Simulation summary

Calculations on CoIr₃ in No. 139 with r2SCAN yield a magnetic moment per formula unit of 2.6 μB.
Calculations on Mg₃SeS₂ in No. 9 with r²SCANh yield a magnetic moment per formula unit of 0.00 μB.
With r2SCAN, we obtain for Tl2MoO6 in I41/a a magnetic moment per formula unit of 0.00 μB.
With r²SCAN+rVV10, we obtain for claudetite (As₂O₃) a magnetic moment per formula unit of 0.00 μB.
With r2SCAN, we obtain for Sn9Bi6OSe2 in Cm a magnetic moment per formula unit of 0.00 μB.
With r²SCAN+rVV10, we obtain for Ca3NdTbTe2Se3 in R3m (remark: 4f moments left out) a magnetic moment per formula unit of 0.00 μB.
Calculations on ZnTa2O6 in P-3 with r2SCAN yield a magnetic moment per formula unit of 0.00 μB.
Calculations on K₂BaNi₃O₆ in No. 2 with r²SCAN+U yield a magnetic moment per formula unit of 0.00 μB.